formula & space group & method & remark & energy of mixing from SiSSe and GeSSe in the P21/c structure [meV/atom] \\
\hline
ordered Si₀.₂₅Ge₀.₇₅SSe & P1 & SCAN & doubtful: it includes the strain energy of another functional's geometry & 0.029 \\